## silicon triboride(0 1 0) surface (space group Imma), half a layer of Si termination above Si
r2SCAN results
surface energy σ: 2.07 J m-2

## V3(PO4)4 (space group P21/c)
r2SCAN+U shifted to the HSE06 gap results
refractive index extrapolated to infinite wavelength: 1.90
high-frequency dielectric constant ε$_{∞}$: 3.61
refractive index at 589 nm: 1.99
static electronic birefringence: 0.087
double refraction for 589 nm light: 0.080
energy at which direct absorption first reaches 1 per micrometre: 2.69 eV

## Ag$_{3}$TaSSe$_{3}$ (space group R3m), -2.25% biaxial strain parallel to (0001)
PBEsol results
remark: without LO-TO splitting
highest optical phonon frequency at Γ: 380 cm⁻¹

## Y$_{4}$CPSe$_{2}$ (space group P2/m)
r2SCAN results
elastic constant C$_{44}$: 74.4 GPa
elastic constant C$_{55}$: 69.3 GPa
elastic constant C$_{66}$: 67.7 GPa
elastic constant C$_{15}$: -14.8 GPa
elastic constant C$_{25}$: 18.5 GPa
elastic constant C$_{35}$: -0.4 GPa